With r2SCAN+rVV10, we obtain for MgGa$_{2}$Br$_{8}$ [C2/m] a total magnetic moment of 0.00 μB per formula unit.
With BEEF-vdW, we obtain for NiBe$_{4}$Al [F-43m] a total magnetic moment of 0.00 μB per formula unit.
Calculations on quaternary Heusler MnCoNiSn [F-43m] with r²SCAN yield a total magnetic moment of 5.97 μB per formula unit.
With HSE03, we obtain for manganese(II) sulfide (MnS) [P6$_{3}$/mmc] (remark: not the ground state) a total magnetic moment of 5.00 μB per formula unit.
With PBE, we obtain for USbTe [P4/nmm] a total magnetic moment of 2.62 μB per formula unit.
With PBE, we obtain for WRh$_{3}$ [P6$_{3}$/mmc] a total magnetic moment of 0.00 μB per formula unit.
With r2SCAN+U, we obtain for Ni$_{2}$IrO$_{5}$ [Pnna] a total magnetic moment of 1.39 μB per formula unit.
With r²SCAN, we obtain for Mg30Pt17Zn2 [P-4m2] a total magnetic moment of 0.00 μB per formula unit.
With PBE, we obtain for Cr3MnSi2B4 [Pmm2] a total magnetic moment of 0.58 μB per formula unit.
Calculations on anti-B-sesquioxide-type magnesium nitride with r²SCAN yield a total magnetic moment of 0.00 μB per formula unit.
Calculations on Hf$_{5}$CuSb$_{3}$ [P6$_{3}$/mcm] with r²SCAN yield a total magnetic moment of 0.00 μB per formula unit.
With r²SCAN, we obtain for Li$_{4}$Sn$_{5}$Bi$_{3}$ [R3m] a total magnetic moment of 0.00 μB per formula unit.
Calculations on Cs2Ca2NpS6 [C2/m] with r2SCAN+rVV10 yield a total magnetic moment of 0.00 μB per formula unit.
Calculations on TeI$_{6}$ [P-1] with r2SCAN+rVV10 yield a total magnetic moment of 0.00 μB per formula unit.
Calculations on MoNi3As3 [C2/m] with r2SCAN+rVV10 yield a total magnetic moment of 0.00 μB per formula unit.
With PBE, we obtain for Fe$_{2}$PtPd [Pmmm] (remark: another spin order may be lower) a total magnetic moment of 6.48 μB per formula unit.
With r2SCAN+U, we obtain for Hg2Mn3O8 [C2/m] a total magnetic moment of 0.00 μB per formula unit.
With PBEsol, we obtain for Sc$_{3}$Ru [I-42m] a total magnetic moment of 0.00 μB per formula unit.
Calculations on Sn$_{2}$GeTe$_{3}$ [P3m1] with r²SCAN yield a total magnetic moment of 0.00 μB per formula unit.
Calculations on Pb$_{2}$RuNbO$_{6}$ [P4/mmm] with r²SCAN (remark: another spin order may be lower) yield a total magnetic moment of 1.06 μB per formula unit.
With r²SCAN, we obtain for Zr$_{3}$Co$_{8}$Pt [R3m] a total magnetic moment of 10.42 μB per formula unit.
Calculations on CeBiO2Te [P21/m] with LDA (VWN) (remark: another spin order may be lower) yield a total magnetic moment of 0.80 μB per formula unit.
Calculations on Mg4Mo2O9 [C2/c] with r2SCAN+U yield a total magnetic moment of 2.00 μB per formula unit.
With r²SCAN, we obtain for DyFeO$_{3}$ orthoferrite (remark: 4f moments left out) a total magnetic moment of 0.00 μB per formula unit.